formula & space group & theory & ΔE$_{f}$ [eV atom⁻¹] \\
\hline
Cs$_{2}$ZnSnSe$_{4}$ & I-42m & r2SCAN+D3(BJ)+SOC & -1.01 \\
C$_{20}$H$_{16}$F$_{2}$Ge & Cc & r2SCAN+rVV10 & -0.05 \\